Computed values

| formula | symmetry | method | result |
|---|---|---|---|
| CdAgSb | F-43m, no. 216 | revTPSS | unit cell volume (12 atoms) 282.6 Å³; volume per atom 23.55 Å³ |
| La2Ru2Al | C2/c, no. 15 | TM | volume of the conventional unit cell (Z = 4) 432.5 Å³ |
| monoclinic TaNi3 | - | r2SCAN meta-GGA | unit cell volume (16 atoms) 192.4 Å³ |
| CsNbF6 | P63mc | DFT (PBE) | unit cell volume 610.9 Å³; number of atoms in the cell 16 |
| CaZn2Si2 | I4/mmm, no. 139 | r2SCAN meta-GGA | unit-cell volume (Z = 2) 178.8 Å³ |
| InAs4O6I | P6/mmm, no. 191 | r2SCAN+rVV10 | conventional cell volume 221.3 Å³; number of atoms in the cell 12; volume per atom 18.44 Å³ |
| KH | Fm-3m | r2SCAN+D4 | volume of the conventional unit cell (8 atoms) 178.3 Å³ |
| MoIrCo6 | P4/mmm, no. 123 | PET-OMat-S (machine-learned potential) | cell volume (Z = 1) 93.06 Å³ |
| WAl3 | I4/mmm, no. 139 | EAM (force field) | unit cell volume 134.5 Å³; number of atoms in the cell 8 |
| Ca2MgPoO6 | P21/c, no. 14 | r2SCAN meta-GGA | volume of the unit cell (20 atoms) 248.6 Å³ |
| GdAuAgIn4 | Pnma, no. 62 | PBE+U | unit-cell volume (28 atoms) 664.7 Å³ |
| LaGe2TaO6 | P4/mmm, no. 123 | DFT (PBEsol) | unit-cell volume 152.8 Å³; number of atoms in the cell 10; volume per atom 15.28 Å³ |
| C15 TaBe2 | - | r2SCAN meta-GGA | volume of the unit cell (Z = 8) 275.3 Å³ |
| MgCdTe2 | P-4m2, no. 115 | SevenNet-l3i5 (machine-learned potential) | volume of the unit cell (4 atoms) 141.6 Å³; volume per atom 35.41 Å³ |
| NaAg3Al2B2S8 | C2, no. 5 | DFT (PBEsol) | volume of the conventional unit cell (32 atoms) 591.7 Å³ |
| SbBN2 | R3m | DFT (PBE) | unit cell volume (hexagonal axes) 131.4 Å³; number of atoms in the cell 12; volume per atom 10.95 Å³ |
| EuLuCuTe3 | Cmcm, no. 63 | r2SCAN+rVV10 | cell volume (24 atoms) 669.4 Å³ |
| NbPt6Sn | P4/mmm | r2SCAN meta-GGA | unit cell volume 128.3 Å³; number of formula units Z 1; volume per atom 16.04 Å³ |
| Hf8C4N | R-3m | PET-MAD-S 1.6 (machine-learned potential) | unit-cell volume (hexagonal axes) 584.5 Å³; number of formula units Z 3 |
| HoPt3 | Pm-3m, no. 221 | BLYP | cell volume 73.68 Å³; number of atoms in the cell 4 |
| V8O7F2 | R-3m, no. 166 | r2SCAN+U+rVV10 | unit cell volume (hexagonal axes) 550.8 Å³; number of atoms in the cell 51; volume per atom 10.80 Å³ |
| alpha-quartz GeO2 | - | DFT (PBEsol) | conventional cell volume 122.6 Å³; number of formula units Z 3 |
| hcp Cu | P63/mmc, no. 194 | DFT-LDA | unit cell volume 22.00 Å³; number of atoms in the cell 2 |
| BaGaSi | P-6m2, no. 187 | optB88-vdW | cell volume 80.53 Å³; number of formula units Z 1; volume per atom 26.84 Å³ |
| Zr3Pd2Ni2Bi2As2 | Pm, no. 6 | r2SCAN meta-GGA | unit-cell volume (11 atoms) 210.4 Å³; volume per atom 19.13 Å³ |
| W2Ag | P-3m1, no. 164 | MACE-MPA-0 (machine-learned potential) | conventional cell volume (3 atoms) 49.46 Å³; volume per atom 16.49 Å³ |
| Ga4SbAs3 | P-43m, no. 215 | PET-OMat-S+D3(BJ) (machine-learned potential) | unit cell volume 195.1 Å³; number of atoms in the cell 8 |
| SrSnO3 | Imma | rigid-ion Morse (force field) | cell volume 267.7 Å³; number of atoms in the cell 20 |
| CsLu7Se11 | Cmce, no. 64 | revPBE+D3 | conventional cell volume (Z = 8) 4172 Å³ |
| LaIrZn | P-6m2, no. 187 | DFT-LDA | unit-cell volume (Z = 1) 62.33 Å³ |
| W2Se5O | I4/mmm, no. 139 | r2SCAN meta-GGA | unit-cell volume 419.8 Å³; number of atoms in the cell 16 |
| Si2SeS3 | P21/c, no. 14 | r2SCAN meta-GGA | volume of the unit cell (48 atoms) 1294 Å³ |